Simulation summary

| compound | symmetry | method | result |
|---|---|---|---|
| Ag2Zn3 | P-3m1 | GGA-PBEsol | lowest zone-center optical phonon frequency (negative if imaginary) 58.48 cm⁻¹ |
| KBa2MnCl8 | P-1 | r2SCAN+U+rVV10 | E_above_hull 66 meV per atom; theoretical density 3.25 g/cm3 |